DFT results

We ran r²SCAN on the La 3d core level of La3TiSb5 (#193) (reference: fcc lanthanum, in space group 225) and found that its XPS chemical shift is 0.15 eV, its initial-state component of the XPS chemical shift is -0.09 eV and its final-state contribution to the core-level shift is 0.24 eV. We ran r²SCAN on the Dy 3d core level of Dy3Ni13B2 (P6/mmm) (reference: dysprosium, in space group 194) and found that its XPS chemical shift is -0.04 eV, its initial-state component of the XPS chemical shift is -0.68 eV and its final-state contribution to the core-level shift is 0.64 eV.